WCdRa<sub>2</sub>O<sub>6</sub> (No. 225) by DFT-r2SCAN => unit cell volume (40 atoms) 605.2 Å³
AuKRbAs (No. 40) by DFT-PBEsol => unit cell volume 485.6 Å³, number of atoms in the cell 16
AlIn<sub>4</sub>P<sub>3</sub>Sb<sub>2</sub> (No. 160) by DFT-PBEsol => cell volume V (hexagonal axes, 30 atoms) 833.7 Å³, volume per atom 27.79 Å³
Tl2CuCoO4 (Fddd) by r²SCAN+U+rVV10 => unit-cell volume (Z = 8) 1230 Å³
YCoNi2 (R-3m) by DFT-PBEsol => cell volume (hexagonal axes, Z = 9) 497.5 Å³, volume per atom 13.82 Å³
β-InSe (No. 194) by PBE+D3(BJ) => unit cell volume (8 atoms) 233.9 Å³
La4Zn3O9 (Pnma) by DFT-r2SCAN => unit-cell volume 890.2 Å³, number of atoms in the cell 64, volume per atom 13.91 Å³
PtIrScZn (No. 216) by PET-MAD-S 1.6 (machine-learned potential) => volume of the conventional unit cell (Z = 4) 244.1 Å³
MnZrBa<sub>2</sub>O<sub>6</sub> (No. 225) by DFT-HSE06 (remark: not the ground state) => cell volume V (Z = 4) 520.8 Å³
Cu<sub>3</sub>Y<sub>3</sub>K<sub>4</sub>S<sub>8</sub> (No. 12) by DFT-r2SCAN => unit cell volume (Z = 2) 846.7 Å³, volume per atom 23.52 Å³
VRaOF<sub>4</sub> (No. 43) by r²SCAN+U => unit-cell volume 1683 Å³, number of atoms in the cell 112, volume per atom 15.03 Å³
Zr2TiWSi4 (Pmm2) by DFT (LDA) => conventional cell volume (8 atoms) 127.4 Å³
TaSi<sub>5</sub>C<sub>6</sub> (No. 157) by PET-OMat-S (machine-learned potential) => unit cell volume 133.0 Å³, number of formula units Z 1
PbCl<sub>2</sub>·2H<sub>2</sub>O (No. 1) by r²SCAN+rVV10 => unit cell volume 139.1 Å³, number of formula units Z 1
Ga4Te5Se (P1) by DFT-r2SCAN => cell volume V 311.8 Å³, number of atoms in the cell 10, volume per atom 31.18 Å³
Sn<sub>3</sub>Ba<sub>3</sub>SiGe<sub>2</sub> (No. 155) by SCAN => conventional cell volume (hexagonal axes, Z = 3) 860.5 Å³, volume per atom 31.87 Å³